Computed values

- CuPt-ordered GaInSb$_2$: PET-OMat-S (machine-learned potential) unit cell volume (hexagonal axes) 400.0 Å³, number of formula units Z 3, volume per atom 33.34 Å³
- NbTa$_4$Ba$_3$O$_{15}$ (P4/mbm): r²SCAN unit cell volume (46 atoms) 636.2 Å³
- CsCl-type CuTi: GGA-PBE unit cell volume (2 atoms) 29.38 Å³
- TeAsBr (P3m1): HSE06+D3 unit-cell volume 85.89 Å³, number of atoms in the cell 3
- NbGaCS (R3m): GGA-PBEsol volume of the conventional unit cell (hexagonal axes) 160.6 Å³, number of formula units Z 3, volume per atom 13.38 Å³
- Zn$_3$Co$_2$MgSi$_2$ (P3m1): r²SCAN volume of the conventional unit cell 107.8 Å³, number of formula units Z 1
- Nb6FeBi2 (P-62m): MACE-MPA-0 (machine-learned potential) volume of the unit cell 169.7 Å³, number of atoms in the cell 9
- Ca$_3$Ba$_2$O$_5$ (C2/m): r²SCAN unit-cell volume 1318 Å³, number of formula units Z 8
- Ba2SrCu (Cmcm): r²SCAN+rVV10 conventional cell volume 707.4 Å³, number of formula units Z 4, volume per atom 44.21 Å³
- LiInO (C2/m): PET-OMat-S (machine-learned potential) cell volume V (24 atoms) 403.2 Å³
- Ge$_2$Si (P3m1): LDA unit cell volume (Z = 2) 126.0 Å³
- niobyl phosphate (P4/nmm): HSE cell volume 169.8 Å³, number of atoms in the cell 14
- AgBaO$_2$ (P4/mmm): GGA-PBEsol cell volume (4 atoms) 65.10 Å³, volume per atom 16.27 Å³
- Fe$_2$AgRbBr$_8$ (P$\bar{3}$): r²SCAN+U+rVV10 volume of the unit cell 370.7 Å³, number of atoms in the cell 12, volume per atom 30.89 Å³
- ThLaPS$_3$ (P2$_1$/m): r²SCAN conventional cell volume 270.8 Å³, number of formula units Z 2
- LuSH (P-6m2): LDA volume of the conventional unit cell 39.41 Å³, number of formula units Z 1